When Ga₃AlSb₂As₂ (space group Cm, monoclinic) is calculated with SevenNet-0 (machine-learned potential), the volume of the unit cell is 425.8 Å³ and the number of formula units Z is 2.
When WReO6 (space group P4/mmm) is calculated with vdW-DF-cx, the cell volume is 108.3 Å³, the number of formula units Z is 1 and the volume per atom is 13.53 Å³.
We ran PET-MAD-S 1.6 (machine-learned potential) on Ge₃Sn₃P₂N₆ (space group P6̄, hexagonal) and found that its conventional cell volume is 242.8 Å³ and its number of formula units Z is 1.
We ran PET-OMat-S (machine-learned potential) on spinel manganese orthotitanate (space group Fd3̄m, cubic) (remark: not the ground state) and found that its cell volume V (Z = 8) is 672.2 Å³.
We ran BEEF-vdW on CdI2-type tin(IV) selenide and found that its unit cell volume is 88.99 Å³, its number of atoms in the cell is 3 and its volume per atom is 29.66 Å³.
When A15 Nb3Ga (space group Pm-3n) is calculated with PW91, the unit cell volume (Z = 2) is 138.7 Å³.
When Sn5S2Se2Te (space group R3m) is calculated with PBEsol, the conventional cell volume (hexagonal axes) is 782.2 Å³, the number of formula units Z is 3 and the volume per atom is 26.07 Å³.
When CsPH (space group P1, triclinic) is calculated with SevenNet-0 (machine-learned potential) (remark: doubtful: it relaxed to a cell whose proportions differ from the given one's by over 8%), the unit cell volume is 208.4 Å³, the number of formula units Z is 2 and the volume per atom is 34.74 Å³.
When Fr₂YCuCl₆ (space group Fm3̄m, cubic) is calculated with r2SCAN+rVV10, the cell volume V (40 atoms) is 1120 Å³.
We ran r2SCAN+rVV10 on MoFeCoSi (space group F4̄3m, cubic) and found that its cell volume is 190.6 Å³, its number of formula units Z is 4 and its volume per atom is 11.91 Å³.
When MgIn₂CdCl₆ (space group R3, rhombohedral) is calculated with HSE06, the volume of the conventional unit cell (hexagonal axes) is 792.0 Å³, the number of formula units Z is 3 and the volume per atom is 26.40 Å³.
When Nb₆OsPt (space group Pm3̄, cubic) is calculated with r2SCAN, the cell volume V is 137.4 Å³ and the number of formula units Z is 1.
We ran PBE on KAgLi2Ta2Nb2O12 (space group R3) and found that its volume of the conventional unit cell (hexagonal axes) is 744.8 Å³ and its number of atoms in the cell is 60.
When lithium cuprate (space group Immm, orthorhombic) is calculated with PBE+D3, the volume of the conventional unit cell (Z = 2) is 96.10 Å³.
We ran r2SCAN+U on Ac₂CuFeO₆ (space group R3̄, rhombohedral) and found that its unit cell volume (hexagonal axes, 30 atoms) is 369.6 Å³.
When Ba₂HfTe₄ (space group I4/mmm, tetragonal) is calculated with PBEsol, the volume of the unit cell is 517.4 Å³ and the number of formula units Z is 2.